Computed values

Crystal & Space group & Theory & Result \\
\hline
ordered PdIn$_{0.5}$Ga$_{2.5}$ & Immm & DFT-r2SCAN & interband ε$_2$ at 3 eV 12; interband ε$_2$ at 5 eV 7.1 \\
AuRhSnSe3 & Cmcm & DFT-r2SCAN & interband ε$_2$ at 0.5 eV 20; interband ε$_2$ at 0.75 eV 22; interband ε$_2$ at 1 eV 16; interband ε$_2$ at 1.25 eV 16; interband ε$_2$ at 1.5 eV 17; interband ε$_2$ at 2 eV 17 \\
YCu$_{11}$Al & C2/m & DFT-r2SCAN & interband ε$_2$ at 0.5 eV 131; interband ε$_2$ at 0.75 eV 78; interband ε$_2$ at 1 eV 47; interband ε$_2$ at 1.25 eV 33; interband ε$_2$ at 1.5 eV 21; interband ε$_2$ at 2 eV 12 \\
LaHfCu & P4/nmm & DFT-r2SCAN & interband ε$_2$ at 3 eV 12; interband ε$_2$ at 5 eV 7.0 \\
CuAgSb & I4/mmm & DFT-r2SCAN & interband ε$_2$ at 0.5 eV 44; interband ε$_2$ at 0.75 eV 55; interband ε$_2$ at 1 eV 29; interband ε$_2$ at 1.25 eV 19; interband ε$_2$ at 1.5 eV 15; interband ε$_2$ at 2 eV 16 \\
AgGaAl & C2/m & DFT-r2SCAN & interband ε$_2$ at 0.5 eV 76; interband ε$_2$ at 0.75 eV 58; interband ε$_2$ at 1 eV 50; interband ε$_2$ at 1.25 eV 50; interband ε$_2$ at 1.5 eV 43; interband ε$_2$ at 2 eV 32 \\
Y$_2$MgRh$_4$Si$_3$ & P$\bar{4}$m2 & DFT-r2SCAN & interband ε$_2$ at 0.5 eV 69; interband ε$_2$ at 0.75 eV 44; interband ε$_2$ at 1 eV 33; interband ε$_2$ at 1.25 eV 26; interband ε$_2$ at 1.5 eV 20; interband ε$_2$ at 2 eV 16 \\
LaPd$_2$Zn$_2$ & I4/mmm & DFT-r2SCAN & interband ε$_2$ at 0.5 eV 61; interband ε$_2$ at 0.75 eV 53; interband ε$_2$ at 1 eV 34; interband ε$_2$ at 1.25 eV 23; interband ε$_2$ at 1.5 eV 16; interband ε$_2$ at 2 eV 9.7 \\